DFT results

| Formula | Symmetry | Method | Remark | Result | expt. |
|---|---|---|---|---|---|
| Mo2 O4 Sr1 | I4<sub>1</sub>/amd, #141 | r²SCAN+U | - | largest atomic moment 1.77 μB; magnetisation 0.00 T; lead of parallel spins over the best other order -42.3 meV per magnetic atom | - |
| Hf1 O5 Ti3 | Cm, #8 | r²SCAN+U | - | largest atomic moment 0.92 μB; magnetisation 0.05 T; size of the spin polarisation at Fermi level 20 % | - |
| Mn2FeAl3 | P-3m1 | GGA-PBEsol | - | largest atomic moment 2.02 μB; magnetisation 0.67 T; size of the spin polarisation at Fermi level 65 %; lead of parallel spins over the best other order 16 meV per magnetic atom | - |
| CuO (copper(II) oxide) | P4<sub>2</sub>/mmc, #131 | r²SCAN+rVV10 | - | largest atomic moment 0.58 μB; magnetisation 0.00 T; lead of parallel spins over the best other order -39 meV per magnetic atom | CuO (C2/c): ordered moment = 0.65 μB (for Cu) |
| Al1 Fe3 Ga1 | R-3m, #166 | r²SCAN | - | largest atomic moment 2.38 μB; magnetisation 1.10 T; size of the spin polarisation at Fermi level 22 %; lead of parallel spins over the best other order 8 meV per magnetic atom | - |
| Cu7 La24 Mn1 O48 | C2/m, #12 | r²SCAN+U | the magnetic order is undecided | largest atomic moment 3.24 μB; magnetisation 0.04 T; lead of parallel spins over the best other order 0.0 meV per magnetic atom | - |
| Al1 Fe1 O3 | R-3, #148 | HSE | - | largest atomic moment 3.98 μB; magnetisation 0.00 T; lead of parallel spins over the best other order -10 meV per magnetic atom | Al1 Fe1 O3 (orthorhombic, Pna21): saturation moment per atom = 0.08 μB (powder, approximate, spontaneous magnetization per Fe) |
| Al2 Mn1 Sn1 | P1, #1 | r²SCAN | - | largest atomic moment 3.25 μB; magnetisation 0.00 T; size of the spin polarisation at Fermi level 0.00 %; lead of parallel spins over the best other order -75 meV per magnetic atom | - |